First-principles data

cubic Ca₄Au intermetallic (space group Pm-3m) | DFT-HSE06 | min. optical phonon freq. at Γ (imag. as negative): 43.11 1/cm
cubic Nb₃Au intermetallic (space group Pm-3n), (110) in-plane biaxial strain of +1% | HISS | min. optical phonon freq. at Γ (imag. as negative): 70.76 1/cm
trigonal Zr₂S₂SeTe (space group P3m1) | r²SCAN+rVV10 | min. optical phonon freq. at Γ (imag. as negative): 25.09 1/cm
cubic NbC, uniaxially strained by +2.25% along [111] | PET-MAD-S 1.6 (machine-learned potential) | min. optical phonon freq. at Γ (imag. as negative): 419.3 1/cm
α-CO (space group P2₁3), pressure: 0.5 GPa | PET-OMat-S+D3(BJ) (machine-learned potential) | min. optical phonon freq. at Γ (imag. as negative): 93.93 1/cm
trigonal indium gallium aluminum phosphide In₂GaAlP₄ (space group P3m1), pressure: 6 GPa | GFN1-xTB (tight binding) | min. optical phonon freq. at Γ (imag. as negative): 28.88 1/cm
rhombohedral lithium barium arsenide Li₄BaAs₂ (space group R-3m) | PET-OMAD-S (machine-learned potential) | min. optical phonon freq. at Γ (imag. as negative): 77.63 1/cm
cubic CdAl₂ intermetallic (space group Fm-3m) | vdW-DF | min. optical phonon freq. at Γ (imag. as negative): 155.2 1/cm
orthorhombic potassium rubidium palladium hydride KRb₃Pd₂H₄ (space group Amm2), uniaxially strained by -0.8% along [010] | MACE-MPA-0 (machine-learned potential) | min. optical phonon freq. at Γ (imag. as negative): 42.99 1/cm
3R delafossite YCuO₂, (11-20) in-plane biaxial strain of +2% | DFT-r2SCAN | min. optical phonon freq. at Γ (imag. as negative): 125.3 1/cm | mean electronic dielectric constant ε∞: 4.581 | direction-averaged n(0): 2.140
monoclinic SiSSe (space group C2/m) | HSE06+D3 | min. optical phonon freq. at Γ (imag. as negative): 48.41 1/cm
hexagonal Nb₄InC₂S (space group P-6m2) | SevenNet-l3i5 (machine-learned potential) | min. optical phonon freq. at Γ (imag. as negative): 60.60 1/cm
Sr2HFCl2 (space group P-4m2) | DFT-r2SCAN | min. optical phonon freq. at Γ (imag. as negative): 105.1 1/cm | mean electronic dielectric constant ε∞: 3.030 | direction-averaged n(0): 1.741 | birefringence (ne − no): 0.002
rhombohedral InAl₄AsSb₄ (space group R3m) | DFT-PBEsol | min. optical phonon freq. at Γ (imag. as negative): 33.17 1/cm
rhombohedral barium calcium telluride BaCaTe₂ (space group R3m) | DFT-r2SCAN | min. optical phonon freq. at Γ (imag. as negative): 75.59 1/cm | isotropic average of the lattice thermal conductivity tensor at 300 K: 3.022 W/m-K | basal-plane (⊥ c) lattice thermal conductivity at T = 300 K: 3.005 W/m-K | κL along the c axis at 300 K: 3.056 W/m-K | mean κ_lat of the monoisotopic crystal at T = 300 K: 3.075 W/m-K
CaGa2S2Te2 (space group C2) | r²SCAN+D3(BJ)-ATM | min. optical phonon freq. at Γ (imag. as negative): 48.38 1/cm | mean electronic dielectric constant ε∞: 5.936 | direction-averaged n(0): 2.436